HSE06 run on CaFe2I8 (No. 12) finished: calculated lowest direct bandgap = 2.38 eV, calculated energy gap including spin-orbit interaction = 2.13 eV
r2SCAN run on MgIrSn2 (No. 63) finished: unit-cell parameter a = 4.089 Å, lattice constant b = 9.838 Å, cell parameter along the c axis = 8.117 Å, crystallographic density Dx = 9.235 g/cm3, average nearest-neighbor distance = 2.750 Å
MS1 run on YFeB (No. 129), (001)-plane biaxial strain: +3% finished: D(E) averaged from about 0.2 eV below to about 0.2 eV above EF = 0.663 states/eV per atom, spin polarisation near the Fermi level = -28.60 %, maximum local spin moment = 1.133 Bohr magnetons
r2SCAN run on Sc2Zr4Al3N3 (No. 15) finished: D(EF) = 0.28 per eV per atom
r2SCAN run on CuSeO4 (No. 62) finished: % change in a per 1% change in cell volume = 0.04, percent change in lattice parameter b per 1% change in volume = 0.46, percentage change in lattice constant c for a volume change of 1% = 0.51
r²SCAN+U run on LaCu3Ti4O12 (Im-3) finished: site-projected magnetic moment of Cu = 0.51 Bohr magnetons, site-projected magnetic moment of O = 0.05 Bohr magnetons
r²SCAN+rVV10 run on Ta5W(11-2) (No. 12) finished: surface energy = 3.02 J m-2
PET-OMat-S (machine-learned potential) run on W2CoIr (Pmma), 1 + 1 superlattice finished: G_VRH = 115.5 GPa, Young's modulus (Voigt–Reuss–Hill average) = 305.5 GPa, Poisson's ratio (Voigt–Reuss–Hill average) = 0.323, polycrystalline P-wave velocity = 4.951 km s⁻¹, transverse elastic wave velocity in the polycrystal = 2.530 km s⁻¹, elastic Debye temperature θD = 348.1 K
HSE06 with r²SCAN's spin-orbit shift run on GaSe/CdPSe3 heterobilayer finished: calculated band gap Eg of CdPSe3 = 2.368 eV, calculated band gap Eg of GaSe = 2.983 eV
r²SCAN+rVV10 run on c-ZrO2 finished: heat of formation = -3.76 eV atom⁻¹ [measured: ZrO2 (α, monoclinic, P21/c): formation enthalpy -263.04 kcal/mol (single crystal, 298.15 K)]
r²SCAN+rVV10 run on amorphous germanium-phosphorus-tellurium-selenium (20 at.% Ge, 10 at.% P, 18 at.% Te and 52 at.% Se) (remark: a learned potential made the glass) finished: ion-clamped dielectric constant = 8.24, ε(0) = 11.2
r2SCAN run on BaC4O4 (No. 140) finished: Ba phonon band center = 97 cm⁻¹, C phonon band center = 913 cm⁻¹, O phonon band center = 462 cm⁻¹
r2SCAN run on YScO2Se (No. 11), at a temperature of 600 K finished: ω at 50% κph accumulation = 67 cm⁻¹, ω at 90% κph accumulation = 319 cm⁻¹
r²SCAN with spin–orbit coupling run on BiAsSe3 (No. 11) (remark: The undoped crystal's own electrons and holes change the coefficient by 10 μV/K or more up to 10¹⁸ per cm³ at 300 K, up to 10¹⁹ at 600 K and up to 10²⁰ at 900 K, and the second set's often at heavier doping and lower temperature too. Those values hang on the gap, and on giving electrons and holes the same relaxation time. r2SCAN usually makes a gap too narrow. HSE06 gives these bands a gap of 0.30 eV) finished: electrical conductivity per relaxation time σ/τ of the undoped material at room temperature = 0.072 ×10¹⁸ per Ω m s, electrical conductivity per relaxation time σ/τ of the undoped material at 600 K = 0.94 ×10¹⁸ per Ω m s, electrical conductivity per relaxation time σ/τ of the undoped material at 900 K = 2.8 ×10¹⁸ per Ω m s
r²SCAN+rVV10 run on RbK5Te3 (No. 15) finished: principal component of the electric field gradient at the rubidium site = -0.103 ×10²¹ V/m², rubidium electric field gradient (EFG) asymmetry parameter = 0.88, abs(CQ) for Rb = 0.332 MHz, max. NQR freq. (Rb) = 0.186 MHz
r2SCAN run on Y2Ag3 (No. 43) finished: product of resistivity and electron mean free path along the least favourable axis = 22.2 ×10⁻¹⁶ Ω m²